Computed values

MACE-MPA-0 (machine-learned potential) run on Al₃CuTi₂ in P6̄m2, #187 finished: cell volume (6 atoms) = 90.38 Å³, volume per atom = 15.06 Å³
PET-MAD-S 1.6 (machine-learned potential) run on Ge₄Sn₃ in C2/m, #12 finished: cell volume (28 atoms) = 788.4 Å³
r²SCAN run on NaLiInGe in P-3m1 finished: cell volume (Z = 2) = 173.8 Å³
PBE run on CoFe₂In₁₆Y₄ in P4/mmm, #123 finished: cell volume = 534.1 Å³, number of atoms in the cell = 23
PBE run on β-N₄Sn₃ finished: cell volume (14 atoms) = 238.5 Å³
r²SCAN run on Ca₃IrLa in P4/mmm, #123 finished: cell volume (Z = 1) = 184.0 Å³, volume per atom = 36.80 Å³
r²SCAN run on SiO2 in R32 finished: cell volume (hexagonal axes) = 427.7 Å³, number of formula units Z = 9
PBE run on rock salt FK finished: cell volume (Z = 4) = 159.1 Å³
HSE06 run on MgPb₅SeTe₅ in P3m1, #156 finished: cell volume (Z = 1) = 385.9 Å³
MACE-MPA-0 (machine-learned potential) run on Al₂As₃In₃N₂ in Cm, #8 finished: cell volume (Z = 2) = 403.0 Å³, volume per atom = 20.15 Å³
r2SCAN+rVV10 run on AsBa₄OSb in I4mm, #107 finished: cell volume = 482.9 Å³, number of atoms in the cell = 14
r²SCAN run on BRu₂W in Cmcm, #63 finished: cell volume = 193.3 Å³, number of formula units Z = 4, volume per atom = 12.08 Å³
LDA run on AgAl₆In₂Zn in Amm2, #38 finished: cell volume = 372.5 Å³, number of atoms in the cell = 20, volume per atom = 18.63 Å³
PBEsol run on scheelite-type BaWO4 in I41/a finished: cell volume = 394.7 Å³, number of formula units Z = 4, volume per atom = 16.45 Å³
r²SCAN run on Be2NbN3 in P61 finished: cell volume (36 atoms) = 346.7 Å³
BEEF-vdW run on CdPbYb₂ in P4/mmm, #123 finished: cell volume = 117.7 Å³, number of formula units Z = 1
r2SCAN+rVV10 run on CuRb₂S₄V in Fddd, #70 finished: cell volume (64 atoms) = 1657 Å³
r2SCAN+rVV10 run on B₁₂CsSb₆Ti₉ in P3̄1m, #162 finished: cell volume = 438.2 Å³, number of atoms in the cell = 28, volume per atom = 15.65 Å³
r²SCAN run on Al₄C₇Hf₄ in P3̄m1, #164 finished: cell volume = 179.7 Å³, number of atoms in the cell = 15, volume per atom = 11.98 Å³
r2SCAN+rVV10 run on Cl₆MoTl₂ in I4/mmm, #139 finished: cell volume (Z = 2) = 465.3 Å³
PET-OMAD-S (machine-learned potential) run on LiSbTe2 in P-3m1 finished: cell volume = 109.8 Å³, number of atoms in the cell = 4
r2SCAN+D4 run on hexagonal ErSi₂ finished: cell volume (3 atoms) = 54.87 Å³, volume per atom = 18.29 Å³
PBEsol run on PbSrZrSnO6 in P4/mmm finished: cell volume (20 atoms) = 276.1 Å³
r²SCAN run on Al₂Co₂RuTe in P4/nmm, #129 finished: cell volume = 199.7 Å³, number of formula units Z = 2